r2SCAN, initial state alone predicts that ZrGeTe4 (space group Cmc21) (element: Te) has an average Te 3d5/2 binding energy in the initial-state approximation of 571.93 eV and a maximum Te 3d5/2 BE difference between sites (initial-state estimate) of 0.86 eV.
r2SCAN, initial state alone gives ZrTe3 (space group P21/m) (element: Te) an average Te 3d5/2 binding energy in the initial-state approximation of 571.74 eV and a maximum Te 3d5/2 BE difference between sites (initial-state estimate) of 0.39 eV.